Calculated properties

Task: estimate the revTPSS result for Ni3GaGe4Si (space group Imm2).
Answer: volume of the conventional unit cell (Z = 2) 262.6 Å³

Q: What does DFT-PBEsol give for BiCuO₂ (space group P6₃/mmc)?
A: The volume of the conventional unit cell (8 atoms) is 136.7 Å³ and the volume per atom is 17.09 Å³.

Q: What does r2SCAN+D3(BJ) give for Mo₂WReP₄I₄ (space group Pm)?
A: The volume of the conventional unit cell (Z = 1) is 268.3 Å³.

Q: What does DFT-PBEsol give for Pd₅PtSi₃ (space group Amm2)?
A: The volume of the conventional unit cell (18 atoms) is 251.8 Å³.